DFT results

[r2SCAN] orthorhombic Ba2CaAlSi2 in Ibam, orthorhombic: Ca quadrupolar coupling magnitude = 3.16 MHz, highest NQR transition frequency for Ca = 0.676 MHz, zz component of the Al electric-field-gradient tensor in its principal axis system = 0.43 ×10²¹ V/m², η of the EFG at Al = 0.76, Al quadrupolar coupling magnitude = 1.53 MHz, highest NQR transition frequency for Al = 0.421 MHz
[r2SCAN] triclinic Lu2Cu(SO4)2(TeO3)2 in P-1, triclinic: bulk modulus B_0 = 50 GPa
[r2SCAN + spin-orbit coupling] CaPdPt2O6 in Cmmm: r²SCAN bandgap including SOC = 0.66 eV
[r2SCAN] tetragonal BiInSbO6 in P42nm, tetragonal: number of electrons in occupied 5p states per In atom = 0.7, E_F-referenced center of mass of the occupied In 5p partial DOS = -4.56 eV, number of electrons in occupied 5s states per Sb atom = 0.7, E_F-referenced center of mass of the occupied Sb 5s partial DOS = -9.16 eV, number of electrons in occupied 5p states per Sb atom = 1.1, E_F-referenced center of mass of the occupied Sb 5p partial DOS = -5.69 eV
[r2SCAN with HSE06 band edges] Cu2ZnSiTeS3 in Cm, Si vacancy (remark: further charges may be stable): PL FWHM (300 K, electron capture, initial charge +1) = 0.38 eV
[r2SCAN] trigonal Mn2NiPt9 in P-3m1, trigonal: frequency of the lowest Γ-point optical mode (negative values denote imaginary frequencies) = -33.75 cm⁻¹
[r2SCAN] orthorhombic Hf2AlSi2 in Immm, orthorhombic: bulk modulus B_0 = 148 GPa
[HSE06] triclinic C18H20Cl6N2O2Pt in P-1, triclinic: computed E_g = 3.35 eV
[r2SCAN] orthorhombic Ca3MgSn in Cmcm, orthorhombic: ε_2 at 3 eV excluding the intraband (Drude) term = 7.4, ε_2 at 5 eV excluding the intraband (Drude) term = 4.6
[r2SCAN+rVV10] Tl2CeSe2Cl2 in I4/mmm: m_e* (DOS) = 36 m_0, effective density of states at the conduction band edge at room temperature = 5.4e+21 per cm³, energy of the next conduction band above the lowest one = 0.04 eV, effective mass of holes = 0.48 m_0, hole density-of-states effective mass = 1.4 m_0, effective DOS N_v (T = 300 K) = 4.2e+19 per cm³
[r2SCAN] hexagonal TcRu3 in P63/mmc, hexagonal: ρλ along the worst axis = 8.35 ×10⁻¹⁶ Ω m²
[r2SCAN] trigonal La2MoO6(10-12) slab in P-3, trigonal: surface ionization potential = 6.34 eV
[r2SCAN] orthorhombic Sr2HoCu2GaO7 in Ima2, orthorhombic: Néel temperature T_N with the 4f magnetic moments neglected = 226 K, mean-field ordering temperature excluding 4f moments = 385 K, Weiss temperature neglecting the 4f magnetic moments = -323 K, spin-wave bandwidth = 441 meV, highest magnon speed = 140 km/s
[r2SCAN] hexagonal Zr2VMn3 in P63/mmc, hexagonal: formation energy = -0.16 eV atom⁻¹
[r2SCAN] monoclinic NaBaBO3 in C2/m, monoclinic: computed E_g = 4.47 eV
[r2SCAN] NbRu4Sn3 in I4/mmm: Ru quadrupolar coupling magnitude = 18.4 MHz, highest NQR transition frequency for Ru = 5.50 MHz
[r2SCAN] orthorhombic BaIrAl3 in Imma, orthorhombic: partial DOS of Ba 5d states at E_F per eV and Ba atom = 0.15, partial DOS of Ir 5d states at E_F per eV and Ir atom = 0.27, partial DOS of Al 3p states at E_F per eV and Al atom = 0.18
[r2SCAN] rhombohedral Au5Sn4Sb in R-3m, rhombohedral: mean Bader atomic volume of gold = 25.2 Å3, mean Bader atomic volume of tin = 20.4 Å3, mean Bader atomic volume of antimony = 22.7 Å3
[r2SCAN+rVV10] tetragonal Rb2SnI2Br2 in I4/mmm, tetragonal: energy spacing of the two uppermost valence bands = 1.81 eV
[r2SCAN] orthorhombic Sc2PtS in Cmcm, orthorhombic: number of electrons in occupied 3d states per Sc atom = 1.8, E_F-referenced center of mass of the occupied Sc 3d partial DOS = -2.96 eV, number of electrons in occupied 5d states per Pt atom = 9.0, E_F-referenced center of mass of the occupied Pt 5d partial DOS = -3.66 eV, number of electrons in occupied 3p states per S atom = 4.8, E_F-referenced center of mass of the occupied S 3p partial DOS = -5.21 eV
[r2SCAN+rVV10] Y6SnSe4 in Cmcm: DOS at the Fermi level (SOC included) = 0.58 per eV per atom
[r2SCAN] Mn2Co3Zn3 in Pmmm: partial DOS of Mn 3d states at E_F per eV and Mn atom = 0.24, partial DOS of Co 3d states at E_F per eV and Co atom = 0.31, partial DOS of Zn 3d states at E_F per eV and Zn atom = 0.008
[r2SCAN+rVV10] monoclinic Ba4PSe2Br in P2/m, monoclinic: effective electron mass in the b direction = 0.32 m_0, electron effective mass along [101] = 0.32 m_0, electron effective mass along [10−1] = 1.5 m_0
[r2SCAN+rVV10] P-4m2 AlInP2(112) [zincblende (110)] on P-4m2 InGaAs2(112) [zincblende (110)] (remark: not checked against measurements): valence band lineup (AlInP2 measured from InGaAs2) = -0.74 eV, conduction band lineup (AlInP2 measured from InGaAs2) = 0.83 eV
[r2SCAN+U] Ba2Be2UO6 in R-3m: net magnetization = 0.18 μB/atom
[r2SCAN] InTaO4 in I41md: electronic band gap at the r2SCAN level without SOC = 3.30 eV
[r2SCAN+rVV10 with HSE06 band edges] monoclinic InAl2Sb3 in Cc, monoclinic, Si dopant on an Al site, Wyck. 4a, frac. coords. 0.0 0.42 1.0: (-/+) transition level above the valence band = 1.35 eV, (-/+) transition level below the conduction band = 0.27 eV
[r2SCAN] tetragonal NiZr2N2 in I4/mmm, tetragonal: real part of the relative permittivity at 633 nm = 4.5, absorptive part ε_2 of the complex permittivity for 633 nm light = 10
[r2SCAN] tetragonal Lu4FeCo3C4 in P-4m2, tetragonal: calculated density = 9.42 g cm⁻³, formation energy ΔE_cp relative to the most competing phases = 33 meV per atom, crystal binding energy relative to isolated atoms = 5.92 eV atom⁻¹, D(E_F) = 0.42 per eV per atom
[r2SCAN] Fe2Pd3Pt in Cmmm: C44 = 92.5 GPa, C55 = 105 GPa, C66 = 83.7 GPa
[r2SCAN+rVV10] a-Ta2O5-Al2O3 (27 mol% Al2O3, balance Ta2O5) (remark: a learned potential made the glass; this method failed its lab check; its conductivities tend to be low): thermal conductivity at 600 K from Allen-Feldman theory = 0.813 W m⁻¹ K⁻¹
[HSE06] rhombohedral KTlO2 in R-3m, rhombohedral, K self-interstitial: (0/+) donor level above the valence band = 2.05 eV, donor ionization energy (0/+) = 0.03 eV